DFT results

Within MACE-MPA-0 (machine-learned potential), BaBiN3 in Pm-3m is found to have a conventional cell volume (Z = 1) of 90.46 Å³.
TlBiTe2 in R3m was studied in GGA-PBEsol, where its conventional cell volume (hexagonal axes, 12 atoms) equals 411.1 Å³ and its volume per atom equals 34.26 Å³.
Within r²SCAN, Mg8VO9 in P-3m1 is found to have a conventional cell volume of 168.1 Å³, a number of formula units Z of 1 and a volume per atom of 9.340 Å³.
Within r²SCAN, MgFe7Sc15InS32 in R3m, rhombohedral is found to have a conventional cell volume (hexagonal axes, 168 atoms) of 3503 Å³.
the Na-Cu-Au compound NaCuAu in P4/nmm, tetragonal was studied in r2SCAN+rVV10, where its conventional cell volume equals 112.4 Å³ and its number of atoms in the cell equals 6.
Ag7Zn2Ga2 in Imm2 was studied in r²SCAN, where its conventional cell volume equals 367.0 Å³ and its number of atoms in the cell equals 22.
Within r²SCAN, the nickel tin germanide Ni4SnGe in Pmn21, orthorhombic is found to have a conventional cell volume (12 atoms) of 151.7 Å³ and a volume per atom of 12.64 Å³.
the rubidium gold fluoride RbAuF4 in I4/mcm, tetragonal was studied in HSE06, where its conventional cell volume equals 479.0 Å³ and its number of formula units Z equals 4.
the Ca-In-Ga-Al compound CaIn2GaAl in I-4m2, tetragonal was studied in r²SCAN, where its conventional cell volume (Z = 2) equals 243.7 Å³.
D023 TiAl3 was studied in r²SCAN, where its conventional cell volume equals 248.8 Å³ and its number of formula units Z equals 4.
TlIn3O3(OH)5F in Pmn21 was studied in HSE06+D3, where its conventional cell volume equals 375.5 Å³ and its number of formula units Z equals 2.
Within r2SCAN+SOC, the La-Cu-Bi compound LaCuBi2 in P4/nmm, tetragonal is found to have a conventional cell volume of 214.7 Å³ and a number of formula units Z of 2.
Within r²SCAN, the barium copper telluride BaCu2Te2 in I4/mmm, tetragonal is found to have a conventional cell volume (Z = 2) of 259.1 Å³ and a volume per atom of 25.91 Å³.
β-Na2S2 in P63/mmc was studied in B3LYP, where its conventional cell volume equals 184.4 Å³ and its number of formula units Z equals 2.
InGa2BP3Sb in Amm2, orthorhombic was studied in r2SCAN+SOC, where its conventional cell volume (16 atoms) equals 336.9 Å³ and its volume per atom equals 21.06 Å³.
the yttrium copper oxide Y4CuO7 in C2/m, monoclinic was studied in HSE06, where its conventional cell volume equals 308.4 Å³ and its number of formula units Z equals 2.
the Fe-Ni-Al compound Fe2NiAl3 in P4/mmm, tetragonal was studied in r²SCAN, where its conventional cell volume equals 69.33 Å³ and its number of atoms in the cell equals 6.
K5Li3BaMgNi2As4S4 in P-1 was studied in r²SCAN, where its conventional cell volume equals 966.8 Å³ and its number of atoms in the cell equals 40.
the Ti-Co-Al compound Ti2CoAl5 in C2/m, monoclinic was studied in GGA-PBEsol, where its conventional cell volume equals 237.2 Å³, its number of formula units Z equals 2 and its volume per atom equals 14.82 Å³.
Within GGA-PBEsol, CsLiZrBr4Cl2 in C2, monoclinic is found to have a conventional cell volume of 625.8 Å³ and a number of formula units Z of 2.
the manganese iridium nickel nitride Mn6IrNiN2 in P4/mmm, tetragonal was studied in r²SCAN, where its conventional cell volume (10 atoms) equals 101.2 Å³.
Within r²SCAN, the lithium protactinium uranium selenide Li3PaU2Se6 in C2/m, monoclinic is found to have a conventional cell volume of 573.6 Å³ and a number of formula units Z of 2.
Within r²SCAN, wurtzite CdS is found to have a conventional cell volume (4 atoms) of 101.6 Å³ and a volume per atom of 25.40 Å³.
the In-Sn-Bi compound InSnBi in F-43m, cubic was studied in r2SCAN+rVV10, where its conventional cell volume (12 atoms) equals 395.4 Å³ and its volume per atom equals 32.95 Å³.
Within r²SCAN, the rubidium nickel bromide Rb3Ni2Br7 in I4/mmm, tetragonal is found to have a conventional cell volume (Z = 2) of 717.6 Å³.
Within r²SCAN, Ga2Al4P3Sb3 in P-4m2, tetragonal is found to have a conventional cell volume (Z = 1) of 294.7 Å³ and a volume per atom of 24.56 Å³.
Within r²SCAN, Ge3Si4 in R-3m is found to have a conventional cell volume (hexagonal axes, 42 atoms) of 888.3 Å³.
Within GGA-PBEsol, the Pd-Au-In compound Pd2AuIn in P42/mmc, tetragonal is found to have a conventional cell volume (16 atoms) of 261.9 Å³.
Within MACE-MPA-0 (machine-learned potential), the Ti-Cu-Ag-Al compound TiCuAg3Al in Amm2, orthorhombic is found to have a conventional cell volume of 193.4 Å³ and a number of formula units Z of 2.
Within HSE06, Co5PdGe3 in Amm2 (remark: doubtful) is found to have a conventional cell volume (Z = 2) of 238.6 Å³ and a volume per atom of 13.25 Å³.
Within rev-vdW-DF2, BaSrBi4O8 in Cm is found to have a conventional cell volume of 527.0 Å³ and a number of atoms in the cell of 28.
Within MACE-MPA-0 (machine-learned potential), zinc-blende GaN in F-43m is found to have a conventional cell volume (Z = 4) of 93.44 Å³.